yttrium silver molybdenum oxide (YAgMo2O8) (C2/m) was studied in DFT-r2SCAN, where its stiffness coefficient c44 equals 15.5 GPa, its stiffness coefficient c55 equals 55.9 GPa, its stiffness coefficient c66 equals 43.4 GPa, its stiffness coefficient c15 equals 12.0 GPa, its stiffness coefficient c25 equals 7.6 GPa and its stiffness coefficient c35 equals 5.8 GPa.
Within DFT-r2SCAN, CaCoIrSi2 (I-4m2) is found to have a stiffness coefficient c11 of 270 GPa, a stiffness coefficient c12 of 97.1 GPa, a stiffness coefficient c13 of 73.3 GPa, a stiffness coefficient c33 of 204 GPa, a stiffness coefficient c44 of 89.8 GPa and a stiffness coefficient c66 of 118 GPa.
LuCoC (P42/mmc) was studied in DFT-r2SCAN, where its stiffness coefficient c11 equals 367 GPa, its stiffness coefficient c12 equals 51.1 GPa, its stiffness coefficient c13 equals 74.7 GPa, its stiffness coefficient c33 equals 204 GPa, its stiffness coefficient c44 equals 55.8 GPa and its stiffness coefficient c66 equals 44.1 GPa.
Within r²SCAN+U, yttrium tungsten oxide (Y2W2O7) (C2/m) is found to have a stiffness coefficient c46 of -3.0 GPa.
the Hf-Zr compound HfZr4 (Imma) was studied in DFT-r2SCAN, where its stiffness coefficient c11 equals 158 GPa, its stiffness coefficient c12 equals 55.0 GPa, its stiffness coefficient c13 equals 83.4 GPa, its stiffness coefficient c22 equals 200 GPa, its stiffness coefficient c23 equals 37.2 GPa and its stiffness coefficient c33 equals 174 GPa.
Within DFT-r2SCAN, CKN7 (P21/c) is found to have a stiffness coefficient c46 of -2.8 GPa.
Within r²SCAN+rVV10, strontium lanthanum silver sulfide (SrLaAgS3) (C2/m) is found to have a stiffness coefficient c46 of -2.9 GPa.
F3O2Ti2 (Cc) was studied in r²SCAN+U and HSE06, where its stiffness coefficient c44 equals 107 GPa, its stiffness coefficient c55 equals 35.4 GPa, its stiffness coefficient c66 equals 36.7 GPa, its stiffness coefficient c15 equals 6.0 GPa, its stiffness coefficient c25 equals -16.6 GPa and its stiffness coefficient c35 equals -23.0 GPa.
Cs2GeSSe2 (C2/m) was studied in r²SCAN+rVV10, where its stiffness coefficient c44 equals 4.6 GPa, its stiffness coefficient c55 equals 9.6 GPa, its stiffness coefficient c66 equals 2.4 GPa, its stiffness coefficient c15 equals 5.9 GPa, its stiffness coefficient c25 equals -0.8 GPa and its stiffness coefficient c35 equals -2.5 GPa.
the Sc-Pt-Ga compound Sc4PtGa3 (Pmm2) was studied in DFT-r2SCAN, where its stiffness coefficient c44 equals 65.7 GPa, its stiffness coefficient c55 equals 34.2 GPa and its stiffness coefficient c66 equals 93.3 GPa.
Within DFT-r2SCAN, zirconium tantalum silicide (Zr2Ta3Si4) (P21/c) is found to have a stiffness coefficient c46 of -2.7 GPa.
the Ti-Ag compound Ti3Ag2 (I4/mmm) was studied in DFT-r2SCAN, where its stiffness coefficient c11 equals 135 GPa, its stiffness coefficient c12 equals 113 GPa, its stiffness coefficient c13 equals 102 GPa, its stiffness coefficient c33 equals 154 GPa, its stiffness coefficient c44 equals 61.8 GPa and its stiffness coefficient c66 equals 56.7 GPa.
Within r²SCAN+rVV10, Nb2PtS4Se2 (C2/m) is found to have a stiffness coefficient c11 of 41.9 GPa, a stiffness coefficient c12 of 12.0 GPa, a stiffness coefficient c13 of 22.3 GPa, a stiffness coefficient c22 of 165 GPa, a stiffness coefficient c23 of 28.3 GPa and a stiffness coefficient c33 of 166 GPa.
Within DFT-r2SCAN, La2MgAg4In3 (P-4m2) is found to have a stiffness coefficient c11 of 83.2 GPa, a stiffness coefficient c13 of 63.7 GPa, a stiffness coefficient c33 of 79.6 GPa, a stiffness coefficient c44 of 17.0 GPa and a stiffness coefficient c66 of 18.5 GPa.
Within DFT-r2SCAN, barium silver fluoride (BaAg3F12) (R-3c) (remark: elastically unstable) is found to have a stiffness coefficient c11 of 39.6 GPa, a stiffness coefficient c12 of 26.6 GPa, a stiffness coefficient c13 of 7.5 GPa, a stiffness coefficient c33 of 41.7 GPa, a stiffness coefficient c44 of 0.1 GPa and a stiffness coefficient c14 of 5.1 GPa.
Within r²SCAN+rVV10, calcium indium tin telluride (CaIn2SnTe4) (P2/m) is found to have a stiffness coefficient c46 of 9.6 GPa.